Calculated properties

Crystal  Space group  Functional  Result
Ca2NiCu3Sb4  P-4m2, tetragonal  r2SCAN meta-GGA  colour parameter L* 72; CIELAB a* (+ red, − green) -5; b* value -6; chroma C* 8
Sc2In2S  R-3m  r2SCAN meta-GGA  In quadrupolar coupling constant CQ (absolute value) 444 MHz; highest In NQR frequency 73.9 MHz; Vzz(S) 1.06 ×10²¹ V/m²; (Vxx − Vyy)/Vzz at the S site 0.00; S quadrupolar coupling constant CQ (absolute value) 1.78 MHz; highest S NQR frequency 0.890 MHz
WPt2Ni  Pmmm  r2SCAN meta-GGA  unit cell dimension a 2.731 Å; lattice constant b 3.874 Å; lattice parameter c 5.343 Å; mass density 18.59 g/cm³; average nearest-neighbour interatomic distance 2.652 Å
BaCaScGaSnO3  P4/nmm, tetragonal  r2SCAN meta-GGA  V/N 18 Å^3/atom